- K3TeCl (P21/m): r2SCAN+rVV10 shifted to the HSE06 gap index of refraction at 589 nm along a principal axis tilted 23° from a 1.87, RI at 589 nm (along b) 1.88, n (λ = 589 nm, E at 30° to c) 1.94
- monoclinic B1 Ga1 H1 O9 P2 Rb1 (P21/c, #14): r2SCAN shifted to the HSE06 gap RI at 589 nm (along b) 1.58, index of refraction at 589 nm along a principal axis tilted 47° from a 1.59, n (λ = 589 nm, E at 34° to c) 1.59
- orthorhombic Gd1 La2 O7 Sb1 (Imma, #74): r2SCAN shifted to the HSE06 gap index of refraction along a at a wavelength of 589 nm 1.99, RI at 589 nm (along b) 2.01, refractive index along the c axis at 589 nm 2.00
- monoclinic C11H18O3 (P21, #4): r2SCAN+rVV10 shifted to the HSE06 gap index of refraction at 589 nm along a principal axis tilted 15° from a 1.56, RI at 589 nm (along b) 1.60, n (λ = 589 nm, E at 12° to c) 1.68
- orthorhombic Bi2 Cs2 Rb1 Sc1 (Ibam, #72): r2SCAN+rVV10 shifted to the HSE06 gap index of refraction along a at a wavelength of 589 nm 3.75, RI at 589 nm (along b) 3.74, refractive index along the c axis at 589 nm 3.21
- rhombohedral Li12 N6 Pu1 (R-3, #148): r2SCAN shifted to the HSE06 gap refractive index for 589 nm light polarised normal to the c axis 2.56, refractive index along the c axis at 589 nm 2.40
- rhombohedral Ba1 Ca1 S2 (R-3m, #166): r2SCAN+rVV10 shifted to the HSE06 gap refractive index for 589 nm light polarised normal to the c axis 2.22, refractive index along the c axis at 589 nm 2.24
- ScTi2VO6 (P1): r2SCAN+U shifted to the HSE06 gap index of refraction at 589 nm along a principal axis tilted 34° from a 3.06, n (λ = 589 nm, E at 40° to b) 3.28, n (λ = 589 nm, E at 26° to c) 3.32
- monoclinic U(C2O4)2·2H2O (C2/c, #15): r2SCAN+rVV10 shifted to the HSE06 gap n (λ = 589 nm, E nearly ⊥ bc) 1.59, RI at 589 nm (along b) 1.74, n (λ = 589 nm, E at 4° to c) 1.78
- monoclinic Bi2 Cu1 O7 S1 (C2/c, #15): r2SCAN shifted to the HSE06 gap refractive index along the c axis at 589 nm 1.91, refractive index along a* (λ = 589 nm) 2.01, RI at 589 nm (along b) 2.12
- rhombohedral F6 Ga1 Nb1 (R-3, #148): r2SCAN shifted to the HSE06 gap refractive index for 589 nm light polarised normal to the c axis 1.66, refractive index along the c axis at 589 nm 1.70
- Ba2CaB2S6 (C2/m): r2SCAN shifted to the HSE06 gap n (λ = 589 nm, E at 11° to c) 2.03, RI at 589 nm (along b) 2.30, index of refraction at 589 nm along a principal axis tilted 18° from a 2.35
- rhombohedral Co1 O8 Pt3 (R-3m, #166): r2SCAN+rVV10 shifted to the HSE06 gap refractive index for 589 nm light polarised normal to the c axis 4.36, refractive index along the c axis at 589 nm 2.36
- rhombohedral O8 Sr1 Tc2 (R-3, #148): r2SCAN shifted to the HSE06 gap refractive index for 589 nm light polarised normal to the c axis 2.08, refractive index along the c axis at 589 nm 2.05
- orthorhombic Al1 Bi1 Ca1 O4 (Cmcm, #63): r2SCAN shifted to the HSE06 gap index of refraction along a at a wavelength of 589 nm 2.12, RI at 589 nm (along b) 2.19, refractive index along the c axis at 589 nm 2.18
- KCdAs (P4/nmm): r2SCAN+rVV10 shifted to the HSE06 gap refractive index for 589 nm light polarised normal to the c axis 3.44, refractive index along the c axis at 589 nm 3.33
- KFePuS3 (P21/m): r2SCAN+rVV10 shifted to the HSE06 gap n (λ = 589 nm, E at 32° to c) 2.20, RI at 589 nm (along b) 3.33, index of refraction at 589 nm along a principal axis tilted 48° from a 3.99
- PbAl2Se2S2 (Cccm): r2SCAN shifted to the HSE06 gap + spin-orbit coupling index of refraction along a at a wavelength of 589 nm 2.81, RI at 589 nm (along b) 3.13, refractive index along the c axis at 589 nm 2.86
- monoclinic Mn1 S4 Ti1 (P2/m, #10): r2SCAN+rVV10 shifted to the HSE06 gap RI at 589 nm (along b) 3.38, n (λ = 589 nm, E at 48° to c) 3.30, index of refraction at 589 nm along a principal axis tilted 30° from a 3.82
- Sb4S5Cl2 (Pnma): r2SCAN+rVV10 shifted to the HSE06 gap index of refraction along a at a wavelength of 589 nm 2.83, RI at 589 nm (along b) 3.08, refractive index along the c axis at 589 nm 2.79
- KTl (Cmce): r2SCAN shifted to the HSE06 gap index of refraction along a at a wavelength of 589 nm 2.10, RI at 589 nm (along b) 2.30, refractive index along the c axis at 589 nm 2.11
- YSc2PuO8 (Cmmm): r2SCAN shifted to the HSE06 gap index of refraction along a at a wavelength of 589 nm 2.29, RI at 589 nm (along b) 2.45, refractive index along the c axis at 589 nm 2.46
- Ca2AlMoO5 (Cc): r2SCAN+U shifted to the HSE06 gap n (λ = 589 nm, E nearly ⊥ bc) 1.96, n (λ = 589 nm, E at 5° to c) 2.06, RI at 589 nm (along b) 2.07
- monoclinic Ca1 O13 P3 Ti3 (P21/m, #11): r2SCAN+U shifted to the HSE06 gap n (λ = 589 nm, E at 24° to c) 1.75, RI at 589 nm (along b) 1.79, index of refraction at 589 nm along a principal axis tilted 33° from a 1.80